Crystal & Theory & Result \\
\hline
film of Pnma platinum silicide (011) on I4$_{1}$md niobium phosphide (001) & r2SCAN+rVV10 & minimum atom–atom distance between film and substrate 2.51 angstrom \\
film of Fm$\bar{3}$m copper(100) on Fm$\bar{3}$m calcium oxide (100) & r2SCAN+rVV10 & minimum atom–atom distance between film and substrate 2.16 angstrom; interface dipole 2.18 eV \\